PBE+D3 run on tetragonal MgZn2Te3 (magnesium zinc telluride) in I-4m2, No. 119 finished: formation enthalpy = -0.56 eV per atom